First-principles data

| formula | space group | case | functional | result |
|---|---|---|---|---|
| GeAsP | C2 | at 600 K | r2SCAN+rVV10 | median speed (heat carriers along the best direction) 2.5 km/s; median lifetime (heat carriers along the best direction) 38 ps |
| V₄S₉Br₄ | No. 129 | at 300 K | r2SCAN+rVV10 | median speed (heat carriers along the best direction) 1.4 km/s; median lifetime (heat carriers along the best direction) 14 ps |
| InSe | No. 58 | at 300 K | r2SCAN+rVV10 | median speed (heat carriers along the worst direction) 1.2 km/s; median lifetime (heat carriers along the worst direction) 29 ps |
| MnPSe₃ | No. 148 | at 600 K | r2SCAN+rVV10 | median speed (heat carriers along the worst direction) 1.4 km/s; median lifetime (heat carriers along the worst direction) 17 ps |
| CoMn₂Ti₂S₈ | No. 12 | at 300 K | r²SCAN | median speed (heat carriers along the worst direction) 2.1 km/s; median lifetime (heat carriers along the worst direction) 6.7 ps |
| GaSiAsS | No. 156 | at 600 K | r2SCAN+rVV10 | median speed (heat carriers along the worst direction) 1.2 km/s; median lifetime (heat carriers along the worst direction) 44 ps |
| calcium-ferrite-type CaCr₂O₄ | - | at 600 K | r2SCAN+U | median speed (heat carriers along the best direction) 3.1 km/s; median lifetime (heat carriers along the best direction) 2.5 ps |
| Ba₂ScInS₅ | No. 36 | at 600 K | r2SCAN+rVV10 | median speed (heat carriers along the worst direction) 1.7 km/s; median lifetime (heat carriers along the worst direction) 8.6 ps |
| TlIn₃S₅ | No. 12 | at 300 K | r²SCAN | median speed (heat carriers along the worst direction) 0.91 km/s; median lifetime (heat carriers along the worst direction) 11 ps |
| Bi₂S₃ | No. 166 | at 300 K | r2SCAN+rVV10 | median speed (heat carriers along the worst direction) 1.2 km/s; median lifetime (heat carriers along the worst direction) 66 ps |
| YAu₂(SO₄)₄ | No. 12 | at 600 K | r²SCAN | median speed (heat carriers along the best direction) 1.7 km/s; median lifetime (heat carriers along the best direction) 1.7 ps |
| NbBr₄ | No. 12 | at 600 K | r2SCAN+rVV10 | median speed (heat carriers along the best direction) 1.6 km/s; median lifetime (heat carriers along the best direction) 2.3 ps |
| Cs4Mn3Cl10 | I4/mmm | at 300 K | r2SCAN+U+rVV10 | median speed (heat carriers along the best direction) 1.4 km/s; median lifetime (heat carriers along the best direction) 3.5 ps |
| BaSiN2 | Cmce | at 600 K | r²SCAN | median speed (heat carriers along the worst direction) 1.8 km/s; median lifetime (heat carriers along the worst direction) 11 ps |
| BiGa₂Se₄ | No. 126 | at 300 K | r2SCAN+rVV10 | median speed (heat carriers along the best direction) 1.5 km/s; median lifetime (heat carriers along the best direction) 27 ps |
| CoFeS2 | Aem2 | at 300 K | r2SCAN+rVV10 | median speed (heat carriers along the best direction) 2.2 km/s; median lifetime (heat carriers along the best direction) 22 ps |